First-principles data

KNaCd2Br6 (R3); r²SCAN+rVV10; electric field gradient V<sub>zz</sub> at K: 1.35 ×10²¹ V/m²; (V<sub>xx</sub> − V<sub>yy</sub>)/V<sub>zz</sub> at the K site: 0.00; absolute value of the nuclear quadrupole coupling constant of potassium: 1.97 MHz; highest ν<sub>NQR</sub>(K): 0.987 MHz; electric field gradient V<sub>zz</sub> at Na: 0.23 ×10²¹ V/m²; (V<sub>xx</sub> − V<sub>yy</sub>)/V<sub>zz</sub> at the Na site: 0.00
Y7Al2Te2 (Imm2); r2SCAN; density of states at the Fermi energy including spin-orbit interaction: 0.46 per eV per atom
NiFeSi2O6 (C2/c); HSE06; magnitude of the largest Fe magnetic moment within atomic spheres: 3.40 μB; magnitude of the largest Ni magnetic moment within atomic spheres: 1.73 μB
Al2 Ga1 In1 O6 (R3̄), +1% uniaxial strain along [0001]; TASK; theoretical min. direct gap: 5.341 eV